DFT results

[r2SCAN meta-GGA] Si(111)/AuCu3 interface: interfacial energy σ = 0.65 J/m²